Simulation summary

- VPt3SSe7 (space group P3m1): DFT-PBE (remark: another spin order may be lower) net magnetisation 1.38 μB per formula unit
- ThRhSb (space group Pnma): r2SCAN+rVV10 net magnetisation 0.00 μB per formula unit
- CoNi2Zn4 (space group I4/mmm): DFT (r2SCAN) net magnetic moment 0.00 μB per formula unit
- orthorhombic perovskite lanthanum scandate: DFT (r2SCAN) total magnetization per formula unit 0.00 Bohr magnetons